1. CsLaCdTe3 in Cmcm: r²SCAN magnetization M 0.00 μB per atom
2. Ca₂ZnWO₆ in I4/m: HSE lowest Γ-point phonon frequency excluding acoustic modes (imaginary reported as negative) -141.1 cm^-1
3. orthorhombic CuTe(001)/cubic RbHgF₃(100) stack: r²SCAN+rVV10 shortest interatomic distance across the interface 2.88 angstrom, interface dipole potential step ΔV -1.05 eV
4. Y2MnInC in P4/mmm: r²SCAN ρλ along the worst axis 26.6 ×10⁻¹⁶ Ω m²
5. LiAg₃Ru₂O₆ in C2/m: r²SCAN Vzz at the Li nucleus -0.05 ×10²¹ V/m², electric field gradient asymmetry η at the lithium nucleus 0.09, absolute value of the nuclear quadrupole coupling constant of lithium 0.047 MHz, highest ν_NQR(Li) 0.023 MHz, Vzz at the Ru nucleus -13.3 ×10²¹ V/m², electric field gradient asymmetry η at the ruthenium nucleus 0.03
6. Sc₂Te₃ in P2₁/m: r²SCAN+rVV10 minimum scandium–tellurium bond distance d_min 2.83 angstrom
7. SrCuAl₂Si in I4mm: r²SCAN absorption cross section per unit volume of a small sphere in water from 400 to 700 nm 9.8 μm²/μm³, absorption cross section per unit volume of a small sphere in water from 700 to 1350 nm 7.3 μm²/μm³
8. Rb₃K₂LiBi₂ in R3̄m: GGA-PBEsol Voigt–Reuss–Hill shear modulus 5.48 GPa, VRH Young's modulus 14.23 GPa, C11 25.13 GPa, C12 8.99 GPa, C13 2.41 GPa
9. K4Rh3IrS8 in R-3m: r²SCAN electron effective mass for density of states calculations 1.2 mₑ, NC (300 K) 3.5e+19 cm^-3, ΔE to next CB 0.13 eV, effective hole mass 1.4 mₑ, DOS effective mass m*_DOS (holes) 5.4 mₑ, effective density of states in the valence band at 300 K 3.2e+20 cm^-3
10. Ca2CuAl in Amm2: r²SCAN Drude plasma frequency 4.73 eV, root mean square (RMS) electron velocity on the Fermi surface 5.69 ×10⁵ m/s, resistivity–mean free path product (ρλ) 13.4 ×10⁻¹⁶ Ω m², ħω_p,min 2.96 eV, maximum plasma frequency 6.16 eV, electrical resistivity times electron mean free path (ρ·λ) for transport along the best axis 8.79 ×10⁻¹⁶ Ω m²
11. rock-salt LuS: r²SCAN average net Bader charge per Lu atom 1.70 e, average net Bader charge per S atom -1.70 e
12. CoSi₂(110) contact to PtSe₂ monolayer: r²SCAN+rVV10 with HSE06 band edges (remark: this method failed a lab check: a barrier's change between two contacts, against spectra) n-type Schottky barrier 0.954 eV, p-type Schottky barrier 0.787 eV
13. Ag₂MnSnSe₄ in Pmn2₁: r²SCAN+rVV10 shifted to the HSE06 gap calculated offset of the absorption onset above the band gap 0.08 eV, absorption threshold for vertical transitions at α = 10 μm⁻¹ 2.00 eV, linear absorption coefficient (direct transitions, 589 nm) 9.7 per μm, ideal solar conversion efficiency of a 0.5 micron thick PV cell without phonon-assisted absorption 30.7 %
14. LaCuGe₂ in Cmcm: r²SCAN width of the hyperbolic region 0.00 eV, average interband contribution to Im(ε) in the 800–2500 nm range 35
15. Sr₂ZnAl₂ in Immm: r²SCAN absolute value of the nuclear quadrupole coupling constant of zinc 11.2 MHz, highest ν_NQR(Zn) 3.35 MHz, Vzz at the Al nucleus 0.99 ×10²¹ V/m², electric field gradient asymmetry η at the aluminum nucleus 0.12, absolute value of the nuclear quadrupole coupling constant of aluminum 3.53 MHz, highest ν_NQR(Al) 1.06 MHz
16. Mo₂ReS₅Te in Cm: r²SCAN+D3(BJ) volume 19.2 A^3/atom
17. V₅RhPd₄ in P4/mmm: r²SCAN Vzz at the Rh nucleus 4.18 ×10²¹ V/m², electric field gradient asymmetry η at the rhodium nucleus 0.00
18. Rb₃Fe₂Cl₉ in P3̄m1: r²SCAN+U+rVV10 splitting between the top valence band and the next same-spin band 0.00 eV
19. Ca4Ag2Ge in R-3m: r²SCAN unscreened intraband plasma energy 3.20 eV, minimum principal-axis bare plasma energy ħω_p,min 3.13 eV, lowest plasmon energy ħω_pl 10.73 eV, plasmonic quality factor −ε1/ε2 at 633 nm 0.40, percentage of solar radiation absorbed by an opaque slab 40 %, luminous transmittance of a 10 nm thick film 33 %
20. CrV₃O₈ in P1: r²SCAN+U calculated minimum vertical gap between the valence and conduction bands 0.53 eV
21. non-crystalline Al₀.₃₄Ti₀.₁₃Te₀.₅₃Ox: r²SCAN+rVV10 (remark: a learned potential made the glass) 300 K min. thermal conductivity (Cahill-Pohl) 0.77 W m⁻¹ K⁻¹, κ_min (Cahill-Pohl, high-T limit) 0.83 W m⁻¹ K⁻¹, longitudinal elastic wave speed 4.05 km/s, transverse speed of sound 2.34 km/s
22. GeS2 in I-42d, +2.4% biaxial strain in the (110) plane, other dimensions held: rev-vdW-DF2 (remark: doubtful: it relaxed to a cell whose proportions differ from the given one's by over 8%) lowest Γ-point phonon frequency excluding acoustic modes (imaginary reported as negative) 88.63 cm^-1
23. PtPd₄Cu₃ in Pmma, neutral Pd vacancy (V_Pd) (site 2 of 2), 32 atoms/cell: GGA-PBEsol mean density of states in a window of roughly ±0.4 eV centred on EF 0.980 states/eV per atom
24. Li₂MnIrO₆ in C2: r²SCAN+U splitting between the top valence band and the next same-spin band 0.29 eV